First-principles data

According to derived from DFT (r2SCAN), K5Ag6TbCu2F32 in P2 (start: r²SCAN) (remark: 4f levels left out) has an E_g (r2SCAN starting point of G0W0) of 1.86 eV.
According to derived from DFT (r2SCAN), Li5Cd4Al2VS12 in C2 has an E_g (r2SCAN starting point of G0W0) of 1.05 eV.